Simulation summary

| compound | space group | method | direction-averaged Drude plasma frequency [eV] | bare in-plane plasma frequency ωp,ab [eV] | Drude ħω_p (c-axis component) [eV] | ⟨ρλ⟩ (orientational average) [10⁻¹⁶ Ω m²] | basal-plane ρλ [10⁻¹⁶ Ω m²] | out-of-plane (c-axis) ρλ product [10⁻¹⁶ Ω m²] |
|---|---|---|---|---|---|---|---|---|
| tetragonal Cu2Al3Mo | P4/mmm, No. 123 | r²SCAN | 6.346 | 6.128 | 6.763 | 8.298 | 8.813 | 7.430 |